DFT results

Calculations on TaW (No. 146) with SG4 yield a unit cell volume (hexagonal axes) of 407.7 Å³, a number of atoms in the cell of 24 and a volume per atom of 16.99 Å³.

Calculations on monoclinic Ba2BiTaO6 with MACE-MPA-0 (machine-learned potential) yield a unit cell volume (Z = 2) of 326.3 Å³.

With DFT (r2SCAN), we obtain for HoNiPb5 (No. 6) a unit cell volume of 1898 Å³, a number of formula units Z of 10 and a volume per atom of 27.11 Å³.

Calculations on VRh2Sn (No. 139) with DFT (r2SCAN) yield a unit cell volume (8 atoms) of 121.5 Å³.